{"formula": "RbRhPtPb2", "sg": "I-4m2", "xc": "DFT (PBE)", "magnetic moment per formula unit [μB]": 0.00}
{"formula": "Li5Al7H4", "sg": "R-3m", "xc": "r2SCAN+rVV10", "net magnetic moment [μB per formula unit]": 0.00}
{"formula": "Mn5Al", "sg": "Cmmm", "xc": "DFT (r2SCAN)", "net moment per formula unit [μB]": 1.97}
{"formula": "NaPrSe2", "sg": "R-3m, no. 166", "xc": "PBEsol+U", "remark": "other calculations of this phase find no net moment", "magnetic moment [μB per formula unit]": 2.0}
{"formula": "TaNb2Sn", "sg": "Ama2", "xc": "DFT (r2SCAN)", "total spin moment [μB/formula unit]": 0.00}
{"formula": "CaAg4Au", "sg": "F-43m, no. 216", "xc": "DFT (r2SCAN)", "magnetic moment [μB per formula unit]": 0.00}
{"formula": "NaCaBi", "sg": "P-62m, no. 189", "xc": "DFT (r2SCAN)", "total magnetic moment per formula unit [μ_B]": 0.00}
{"formula": "Fe2AuCl6", "sg": "C2, no. 5", "xc": "r2SCAN+U+rVV10", "magnetic moment [μB/formula unit]": 1.00}
{"formula": "CuIn3Se5", "sg": "P1, no. 1", "xc": "r2SCAN+rVV10", "net moment [μB/formula unit]": 0.00}
{"formula": "BiHf7Si7O27(BO3)(O2)", "sg": "Pm, no. 6", "xc": "r2SCAN+rVV10", "magnetic moment per formula unit [μB]": 0.00}
{"formula": "Co6PtGe", "sg": "Pmm2, no. 25", "xc": "DFT (PBE)", "total magnetic moment per formula unit [μ_B]": 9.40}
{"formula": "lithium gadolinium tetrafluoride (LiGdF4)", "sg": "I41/a, no. 88", "xc": "rVV10", "magnetic moment per formula unit [μB]": 7.00}